Simulation summary

[r2SCAN] Ca3Au4Sb2 (C2/m): mean Bader basin volume (Ca) = 14.2 Å³, mean Bader basin volume (Au) = 28.6 Å³, mean Bader basin volume (Sb) = 31.6 Å³